DFT results

| formula | symmetry | case | functional | remark | result | measured |
|---|---|---|---|---|---|---|
| orthorhombic Na2FeSe2 | Ibam, orthorhombic | - | r2SCAN | - | mean atomic volume 23.0 Å³/atom | - |
| cubic Y4PS3 | Pm-3m, cubic | - | r2SCAN | - | interband contribution to ε_2 at 3 eV 2.3; interband contribution to ε_2 at 5 eV 4.8 | - |
| tetragonal Y2Ge2O7 | - | p-type carriers | r²SCAN with spin–orbit coupling | The holes are so heavy that they may hop rather than move in bands, which the calculation assumes | peak τ-scaled power factor σS²/τ at 300 K 7.1 ×10¹⁰ W/(m K² s); peak τ-scaled power factor σS²/τ at 600 K 7.6 ×10¹⁰ W/(m K² s) | - |
| orthorhombic Ba2AgO3 | Cmcm, orthorhombic | - | HSE06 | - | computed bandgap 2.01 eV | - |
| tetragonal CuAl2AsSe2 | I-4m2, tetragonal | at a temperature of 600 K | r2SCAN | - | median free path ℓ of the phonons that carry heat 37 nm; median phonon group velocity (heat-carrying modes) 2.5 km/s; median lifetime of heat-carrying phonons 14 ps | - |
| tetragonal CdSb2 | I4_122, tetragonal | - | HSE06 with spin–orbit coupling | - | intrinsic Seebeck coefficient at 300 K -172 μV/K; intrinsic Seebeck coefficient at 600 K -133 μV/K; intrinsic Seebeck coefficient at 900 K -121 μV/K | - |
| monoclinic Rb4HCl2Br | P2/m, monoclinic | - | r²SCAN+D4 | - | lowest zone-center optical phonon frequency (negative if imaginary) 36.94 cm^-1; one-third of the trace of the high-frequency dielectric tensor 2.370; static refractive index n(0) averaged over directions 1.539 | - |
| TaWCSe2 | P3m1 | - | r²SCAN+D3(BJ) | - | lowest zone-center optical phonon frequency (negative if imaginary) 106.8 cm^-1 | - |
| rhombohedral TiAs2S6 | R3, rhombohedral | biaxial ε_∥ = +1.5%, (0001) plane | r²SCAN+D3(BJ) | - | mean atomic volume 24.2 Å³/atom | - |
| CaAl2Te4 | P4/nbm | Te vacancy | r²SCAN+rVV10 with HSE06 band edges | - | trap level E_t − E_v (2+/0) 0.74 eV; trap depth E_c − E_t (2+/0) 1.23 eV | - |
| tetragonal zircon BiVO4 | I4_1/amd, tetragonal | - | PBE, Reuss's bound, as under hydrostatic pressure | - | bulk elastic modulus 103 GPa | BiVO4 (C2/c): bulk modulus 150 GPa |
| orthorhombic Fe4O5 | Cmcm, orthorhombic | - | r²SCAN+U shifted to the HSE06 gap | - | refractive index extrapolated to infinite wavelength 2.53; clamped-ion dielectric permittivity ε(∞) 6.38; index of refraction at 589 nm 2.32; Δn (long-wavelength limit) 0.138; birefringence at a wavelength of 589 nm 0.633; energy at which direct absorption first reaches 1 per micrometre 1.45 eV | - |